DFT results

Q: What does strained cells' levels (r²SCAN, without spin-orbit coupling) give for Pd3SnO8 (P21/c) (temperature: 900, bands: hse06, carriers: electrons, doping: 19)?
A: The deformation potential constant E1 for electrons is 5.0 eV.

Task: estimate the strained cells' levels (r²SCAN, without spin-orbit coupling) result for tetragonal Ba2ZnN2 (I4/mmm, No. 139).
Answer: deformation potential constant E1 for electrons 3.9 eV